Computed values

Formula, Symmetry, Case, Method, Calculated bandgap energy [eV], experimental value
BaNaSF, P4/nmm, +3.6% axial strain in the [001] direction, PBEsol+D3(BJ), 3.4, -
Eu3AsSe2, Immm, -, DFT-HSE06, 0.0, -
LiGa(SO4)2, C2/m, -, DFT-HSE06, 6.5, -
InNaS2, R-3m, -, DFT-HSE06, 2.8, band gap 2.3 eV
PbIrScMg, F-43m, at the lattice parameters of MgScIrSn, DFT-PBEsol, 0.3, -
InCo4La7Ge12, P4/m, -, DFT-r2SCAN, 0.0, -
UPbNa2Br8, P2/m, -, DFT-HSE06, 2.2, -
GaxIn1−xSb (x = 0.244), F-43m, random solid solution, DFT-HSE06, 0.4, -